beta-GeSe₂ by r2SCAN+rVV10 → isochoric specific heat at 298 K 0.304 J/(g K)
orthorhombic CaScO(BO₃) [Pnma] by DFT-r2SCAN → isochoric specific heat at 298 K 0.744 J/(g K)